formula  space group  method  result
BaYAgSe3  Cmcm  PBEsol  volume of the conventional unit cell 622.0 Å³; number of formula units Z 4; volume per atom 25.92 Å³
cubic Na-Pt-In compound NaPtIn2  Fm-3m  r2SCAN+rVV10  unit cell volume (16 atoms) 301.3 Å³